r²SCAN predicts that RhPd2Cu5 (I4/mmm, No. 139) has a L* (CIELAB colour) of 83, a CIELAB a* of 0.00, a CIELAB b* (+ yellow, − blue) of 4 and a C* (CIELAB color) of 4.
r2SCAN shifted to the HSE06 gap predicts that NaLaRu2O8 (P1) has a refractive index at 589 nm in a direction 20° from the b axis of 2.50, a principal refractive index at 589 nm (axis inclined 39° to c) of 2.56 and a RI at 589 nm (vibration direction 18° from a) of 2.68.
HSE06+D3(BJ) predicts that Sn3TeSe8 (R-3m, No. 166) has a V/N of 25.2 Å^3/atom.
r2SCAN shifted to the HSE06 gap predicts that Li2NbS3 (P-1, No. 2) has a calculated onset energy in excess of the band gap Eg of 0.16 eV, a photon energy hν at the 10 per micron onset of direct absorption of 1.74 eV, an optical absorption coefficient for vertical transitions at a wavelength of 589 nm of 2.0 per μm and a limiting efficiency of a 0.5-micrometre-thick solar cell based on the direct absorption spectrum of 26.6 %.
PBEsol predicts that FeIr4Ni4 (I4/mmm) (on the lattice of FeCo4Ni4) has an average DOS within approximately ±0.2 eV of the Fermi level of 1.052 states/eV per atom, a spin polarization near the Fermi level of 1.94 % and a highest spin magnetic moment among all atomic sites of 1.805 μ_B.
r²SCAN gives TiFe4Si3 (P4/mmm, No. 123) an energy spacing of the two uppermost valence bands of 0.00 eV.
r²SCAN predicts that Sr2NiCuP2 (P-6m2, No. 187) has a V/N of 20.2 Å^3/atom.
r²SCAN predicts that Lu2Pd2Pb (P4/mbm, No. 127) (remark: has imaginary modes) has a most negative phonon frequency of -18 cm-1 and a phonon cutoff frequency of 170 cm-1.
r2SCAN+rVV10 gives La21As16Te8 (P-3m1, No. 164) a V/N of 32.7 Å^3/atom.
r²SCAN predicts that Hf2Cu2In (P4/mbm, No. 127) has a bulk elastic modulus of 134 GPa.
evGW0@r2SCAN gives Mg3Zn2O5 (I4/mmm, No. 139) (at 6 gigapascals) a calculated band gap of 5.11 eV.
r²SCAN predicts that RbZn2In2F7 (R32, No. 155) has an In 5p PDOS per atom integrated over occupied states of 0.7, a centroid of the occupied In 5p PDOS (E_VBM = 0) of -3.66 eV, a F 2p PDOS per atom integrated over occupied states of 5.7 and a centroid of the occupied F 2p PDOS (E_VBM = 0) of -5.41 eV.
r2SCAN+rVV10 predicts that Zn0.66In0.34O1.17 glass (remark: a learned potential made the glass) has a density of 6.09 g/cm^3.
r2SCAN+rVV10 gives CaPO3F·2H2O (P-1, No. 2) a pressure derivative of the band gap of 116 meV/GPa, a calculated ∂Eg/∂(ln V) of -5.07 eV, a calculated derivative of the smallest direct gap with respect to ln V of -5.19 eV and an inverse volume compressibility of 43.5 GPa.
PBEsol predicts that thallium gallium ditelluride (Ama2, No. 40) has a frequency of the lowest Γ-point optical mode (negative values denote imaginary frequencies) of 19.67 cm-1.
r²SCAN predicts that NaBa3PaO6 (R-3c, No. 167) (300 K) has an intragrain lattice thermal conductivity along a for a grain size of 100 nm of 1.7 W m⁻¹ K⁻¹, a lattice thermal conductivity κL of an individual 100 nm crystallite along the b axis of 1.7 W m⁻¹ K⁻¹ and a phonon thermal conductivity in the c direction inside one 100 nm grain of 2.0 W m⁻¹ K⁻¹.
r²SCAN gives Sc4PtGa12 (Im-3m, No. 229) a 3d-projected local density of states at the Fermi level per eV per scandium atom of 0.33, a 5d-projected local density of states at the Fermi level per eV per platinum atom of 0.066, a 4s-projected local density of states at the Fermi level per eV per gallium atom of 0.037 and a 4p-projected local density of states at the Fermi level per eV per gallium atom of 0.11.
HSE06 predicts that TaCoNi (Cmcm) has a frequency of the lowest Γ-point optical mode (negative values denote imaginary frequencies) of 120.7 cm-1.
r²SCAN gives Ca2Au3Sn2 (R-3m, No. 166) an interband contribution to ε2 at 0.5 eV of 53, an interband contribution to ε2 at 0.75 eV of 43, an interband contribution to ε2 at 1 eV of 36, an interband contribution to ε2 at 1.25 eV of 27, an interband contribution to ε2 at 1.5 eV of 26 and an interband contribution to ε2 at 2 eV of 22.
r²SCAN gives Pd3Pt3In2 (Pmmm, No. 47) a Pd 4d PDOS per atom integrated over occupied states of 9.3, a centre of gravity of the occupied Pd 4d states with respect to the Fermi energy of -2.66 eV, a Pt 5d PDOS per atom integrated over occupied states of 9.0, a centre of gravity of the occupied Pt 5d states with respect to the Fermi energy of -2.82 eV, an In 5s PDOS per atom integrated over occupied states of 1.1 and a centre of gravity of the occupied In 5s states with respect to the Fermi energy of -6.15 eV.
r²SCAN gives GdVB4 (Pbam, No. 55) a C11 of 490 GPa, a C12 of 63.5 GPa, a C13 of 106 GPa, a C22 of 492 GPa, a C23 of 110 GPa and a C33 of 348 GPa.
r²SCAN predicts that a cubic perovskite barium metastannate(210) slab (a half layer of BaO termination above SnO2) has a surface energy γ of 1.42 J m⁻².
r2SCAN+rVV10 predicts that BiAuSnTe3 (P21/m) has a ⟨V_Bader⟩(Bi) of 26.0 Å3, a ⟨V_Bader⟩(Au) of 22.2 Å3, a ⟨V_Bader⟩(Sn) of 25.7 Å3 and a ⟨V_Bader⟩(Te) of 36.9 Å3.
r²SCAN gives Fe(IO3)3 (P63) a u_rms of Fe along c at 298 K of 0.108 Å, a √⟨u_⊥c²⟩ of Fe at 298 K of 0.092 Å, a u_rms of I along c at 298 K of 0.105 Å, a √⟨u_⊥c²⟩ of I at 298 K of 0.100 Å, a u_rms of O along c at 298 K of 0.134 Å and a √⟨u_⊥c²⟩ of O at 298 K of 0.121 Å.